DFT results

When rhombohedral ReEu6O12 [R-3] is calculated with r²SCAN, the energy above hull (E_hull) is 0.0 meV atom⁻¹, the E_coh per atom is 5.83 eV per atom, the DOS at E_F is 0.63 per eV per atom, the bare electronic specific heat coefficient γ is 28.1 mJ/(mol K²), the density is 7.76 g/cm3 and the ΔE_f with SOC is -2.964 eV per atom.
When orthorhombic Ga6PtRu5 [Immm] is calculated with r²SCAN, the energy above hull (E_hull) is 0.0 meV atom⁻¹, the E_coh per atom is 4.94 eV per atom, the DOS at E_F is 0.50 per eV per atom, the bare electronic specific heat coefficient γ is 14.2 mJ/(mol K²), the density is 11.38 g/cm3 and the ΔE_f with SOC is -0.412 eV per atom.
When trigonal praseodymium oxysulphide (Pr2O2S) [P-3m1] is calculated with r²SCAN, the heat capacity C_v at 50 K is 21.0 J/(mol K), the heat capacity C_v at 100 K is 55.0 J/(mol K), the heat capacity C_v at 200 K is 93.0 J/(mol K), the heat capacity C_v at 298 K is 108.0 J/(mol K), the heat capacity C_v at 600 K is 120.0 J/(mol K) and the heat capacity C_v at 1000 K is 123.0 J/(mol K).
We ran r2SCAN+rVV10 on TaPtTe2 [P21/c] and found that its energy above hull (E_hull) is 126 meV atom⁻¹, its E_coh per atom is 5.27 eV per atom, its DOS at E_F is 0.53 per eV per atom, its bare electronic specific heat coefficient γ is 5.00 mJ/(mol K²), its density is 10.7 g/cm3 and its ΔE_f with SOC is -0.382 eV per atom.
When ZrMnSi2 [Pbam] is calculated with r²SCAN, the energy above hull (E_hull) is 8 meV atom⁻¹, the E_coh per atom is 5.21 eV per atom, the DOS at E_F is 0.34 per eV per atom, the bare electronic specific heat coefficient γ is 3.20 mJ/(mol K²) and the density is 5.65 g/cm3.
When hexagonal tungsten trichloride (WCl3) [P6_3/mcm] is calculated with harmonic phonons (r2SCAN+U+rVV10, with PBEsol+U's Born charges), the first phononic bandgap edge ratio f_upper/f_lower from r2SCAN+U (1 when there is no gap) is 1.48, the zero-point energy (r2SCAN+U) is 34.3 meV atom⁻¹, the S_vib (298 K, r2SCAN+U) is 136.4 J/(mol K) and the r2SCAN+U harmonic constant-volume heat capacity at 298 K is 92.0 J/(mol K).
We ran r²SCAN on amorphous Mo70Ge30 (remark: a learned potential made the glass; some cells are partly ordered) and found that its electronic density of states at the Fermi energy is 0.63 per eV per atom and its band-structure Sommerfeld coefficient γ_band is 1.8 ×10⁻⁴ k_B/K per atom.
We ran PBEsol+DMFT on tetragonal Zn8Au10TiHf [I4/mmm] and found that its γ_el is 30.12 mJ/(mol K²).
When rhombohedral Zr5P2S4 [R-3m] is calculated with r2SCAN+rVV10, the energy above hull (E_hull) is 84 meV atom⁻¹, the E_coh per atom is 6.18 eV per atom, the DOS at E_F is 0.29 per eV per atom, the bare electronic specific heat coefficient γ is 7.6 mJ/(mol K²) and the density is 5.04 g/cm3.
We ran PBEsol+DMFT on orthorhombic Au2Pt3PdHf2 [C222] and found that its γ_el is 5.256 mJ/(mol K²).
We ran PBEsol+DMFT on tetragonal RhW [P4/nmm] and found that its γ_el is 4.850 mJ/(mol K²).
We ran ab initio molecular dynamics (r2SCAN, at a learned potential's melting point) on TiAl3 [I4/mmm] and found that its melting enthalpy ΔH_m from first-principles molecular dynamics is 132.8 kJ/mol, its solid-to-liquid volumetric change at the melting point is 9.1 %, its volume of the solid at the calculated melting point from ab initio molecular dynamics is 16.96 Å3/atom, its AIMD liquid density at the calculated melting point is 2.89 g/cm3, its mean atomic D_liq at the calculated T_m (ab initio MD) is 3.5 10⁻⁵ cm²/s and its electronic density of states at the Fermi energy, N(E_F), in the molten state at the predicted melting temperature (ab initio MD) is 0.67 per eV and atom.
We ran r2SCAN, harmonic on orthorhombic Er4LiGe4 [Pnma] and found that its phonon entropy at 298 K calculated with r2SCAN is 333.0 J/(mol K), its r2SCAN frequency of the highest-lying Γ phonon before the LO-TO correction is 370 cm⁻¹, its r2SCAN most negative phonon frequency (0 if no imaginary modes) is 0 cm⁻¹, its lowest zone-center optical phonon frequency from r2SCAN (imaginary modes shown as negative) is 51 cm⁻¹, its mean phonon wavenumber at the r²SCAN level is 147 cm⁻¹ and its r2SCAN-calculated energy of zero-point motion is 27.4 meV atom⁻¹.
We ran r2SCAN+U on rhombohedral NiGeB2O6 [R-3] and found that its heat capacity C_v at 50 K is 8 J/(mol K), its heat capacity C_v at 100 K is 41 J/(mol K), its heat capacity C_v at 200 K is 106 J/(mol K), its heat capacity C_v at 298 K is 148 J/(mol K), its heat capacity C_v at 600 K is 208 J/(mol K) and its heat capacity C_v at 1000 K is 232 J/(mol K).
When hexagonal AgCuBa [P-6m2] is calculated with r²SCAN, the energy above hull (E_hull) is 54 meV atom⁻¹, the E_coh per atom is 3.06 eV per atom, the DOS at E_F is 0.38 per eV per atom, the bare electronic specific heat coefficient γ is 2.67 mJ/(mol K²) and the density is 6.26 g/cm3.
We ran r2SCAN+U on monoclinic SrFe3P4O14 [P2_1/c] and found that its phonon entropy S_ph(50 K) is 20 J/(mol K), its phonon entropy S_ph(100 K) is 90 J/(mol K), its phonon entropy S_ph(200 K) is 240 J/(mol K), its phonon entropy S_ph(298 K) is 370 J/(mol K), its phonon entropy S_ph(600 K) is 667 J/(mol K) and its phonon entropy S_ph(1000 K) is 922 J/(mol K).
We ran PBEsol+DMFT on rhombohedral NiPt2Si3 [R3m] and found that its γ_el is 6.024 mJ/(mol K²).
We ran r²SCAN on orthorhombic CuIr5Mg6 [Cmmm] and found that its energy above hull (E_hull) is 72 meV atom⁻¹, its E_coh per atom is 4.44 eV per atom, its DOS at E_F is 0.47 per eV per atom, its bare electronic specific heat coefficient γ is 13.3 mJ/(mol K²), its density is 10.97 g/cm3 and its ΔE_f with SOC is -0.271 eV per atom.
We ran r2SCAN+rVV10 on Nd2Te3 [Pnma] and found that its phonon entropy S_ph(50 K) is 37.0 J/(mol K), its phonon entropy S_ph(100 K) is 97.0 J/(mol K), its phonon entropy S_ph(200 K) is 175.0 J/(mol K), its phonon entropy S_ph(298 K) is 223.0 J/(mol K), its phonon entropy S_ph(600 K) is 309.0 J/(mol K) and its phonon entropy S_ph(1000 K) is 372.5 J/(mol K). Experimentally, Nd2Te3 (phase not stated) has a standard entropy of 60.56 cal/(mol K) (298 K).
When La2Ga3Ge [Fmmm] is calculated with r²SCAN, the energy above hull (E_hull) is 0.0 meV atom⁻¹, the E_coh per atom is 4.23 eV per atom, the DOS at E_F is 0.36 per eV per atom, the bare electronic specific heat coefficient γ is 5.16 mJ/(mol K²) and the density is 6.59 g/cm3.
We ran r²SCAN on tetragonal Al16Co3Zr4 [P4/mmm] and found that its energy above hull (E_hull) is 49 meV atom⁻¹, its E_coh per atom is 4.57 eV per atom, its DOS at E_F is 0.34 per eV per atom, its bare electronic specific heat coefficient γ is 18.4 mJ/(mol K²) and its density is 4.37 g/cm3.
We ran r²SCAN on YMgAl4 [P-3m1] and found that its energy above hull (E_hull) is 28 meV atom⁻¹, its E_coh per atom is 3.66 eV per atom, its DOS at E_F is 0.40 per eV per atom, its bare electronic specific heat coefficient γ is 5.64 mJ/(mol K²) and its density is 3.18 g/cm3. Measurements on YMgAl4 (MgZn2 type, P63/mmc) find a density of 3.48 g/cm³ (X-ray density, X-ray diffraction).
We ran r²SCAN on Al6Ge5 [R-3c] and found that its phonon entropy S_ph(50 K) is 31 J/(mol K), its phonon entropy S_ph(100 K) is 101 J/(mol K), its phonon entropy S_ph(200 K) is 232 J/(mol K), its phonon entropy S_ph(298 K) is 328 J/(mol K), its phonon entropy S_ph(600 K) is 510 J/(mol K) and its phonon entropy S_ph(1000 K) is 648 J/(mol K).
When Hf2Mn3Ru [R-3m] is calculated with PBEsol+DMFT, the γ_el is 46.680 mJ/(mol K²).
When orthorhombic AlGa6Sc5 [Immm] is calculated with r²SCAN, the energy above hull (E_hull) is 105 meV atom⁻¹, the E_coh per atom is 3.96 eV per atom, the DOS at E_F is 0.47 per eV per atom, the bare electronic specific heat coefficient γ is 13.4 mJ/(mol K²) and the density is 5.10 g/cm3.
We ran r²SCAN on hexagonal PdIrLa2P2 [P-6m2] and found that its energy above hull (E_hull) is 34 meV atom⁻¹, its E_coh per atom is 5.68 eV per atom, its DOS at E_F is 0.35 per eV per atom, its bare electronic specific heat coefficient γ is 4.98 mJ/(mol K²), its density is 8.42 g/cm3 and its ΔE_f with SOC is -1.363 eV per atom.
We ran PBEsol+DMFT on the (100) surface of monoclinic Cu2Ag3Co [C2/m] (4.1 Å film) and found that its γ_el is 61.56 mJ/(mol K²).
When orthorhombic GaCr5V6 [Immm] is calculated with r²SCAN, the energy above hull (E_hull) is 64 meV atom⁻¹, the E_coh per atom is 4.06 eV per atom, the DOS at E_F is 0.89 per eV per atom, the bare electronic specific heat coefficient γ is 25.2 mJ/(mol K²) and the density is 6.81 g/cm3.
We ran r²SCAN on rhombohedral Ga2Au3Cu3 [R32] and found that its energy above hull (E_hull) is 85 meV atom⁻¹, its E_coh per atom is 3.50 eV per atom, its DOS at E_F is 0.25 per eV per atom, its bare electronic specific heat coefficient γ is 4.72 mJ/(mol K²), its density is 12.76 g/cm3 and its ΔE_f with SOC is -0.057 eV per atom.
We ran r2SCAN+rVV10 on KSrPS4 [Pnma] and found that its phonon entropy S_ph(50 K) is 33.6 J/(mol K), its phonon entropy S_ph(100 K) is 86.8 J/(mol K), its phonon entropy S_ph(200 K) is 169.4 J/(mol K), its phonon entropy S_ph(298 K) is 227.5 J/(mol K), its phonon entropy S_ph(600 K) is 341.6 J/(mol K) and its phonon entropy S_ph(1000 K) is 428.4 J/(mol K).
We ran PBEsol+DMFT on γ′-trinickel aluminide (Ni3Al) [Pm-3m] and found that its γ_el is 21.352 mJ/(mol K²). As measured, it has a Sommerfeld coefficient of 10.74 ×10⁻⁴ k_B/K per atom for Ni3Al (Cu3Au type, zero field, fit with T^2 ln T spin-fluctuation term, heat capacity).
We ran PBEsol+DMFT on rhombohedral Co3Fe2Mn2 [R3m] and found that its γ_el is 57.288 mJ/(mol K²).